formula  symmetry  case  functional  remark  result
Ca<sub>3</sub>Zn<sub>3</sub>BiAs<sub>2</sub>H<sub>3</sub>  R3  -  PBEsol+D3  -  conduction-band effective mass 0.26 m_e
Ca<sub>4</sub>Ti<sub>4</sub>GeSi<sub>3</sub>O<sub>20</sub>  P1  -  DFT (r2SCAN)  signs depend on the cell's orientation  Pockels tensor component r<sub>22</sub> (electronic part) -0.52 pm/V; Pockels tensor component r<sub>21</sub> (electronic part) 0.15 pm/V; Pockels tensor component r<sub>62</sub> (electronic part) 0.15 pm/V; Pockels tensor component r<sub>12</sub> (electronic part) -0.14 pm/V; Pockels tensor component r<sub>61</sub> (electronic part) -0.12 pm/V; Pockels tensor component r<sub>11</sub> (electronic part) 0.16 pm/V
(110)-oriented Zr<sub>2</sub>RuZn surface  P4/mmm  thickness t = 11.5 Å  DFT-LDA  doubtful: it includes the strain energy of another functional's geometry  surface energy σ 1.91 J/m^2
TaNbC  P3m1  -  DFT (r2SCAN)  -  density of states at the Fermi level 0.23 per eV per atom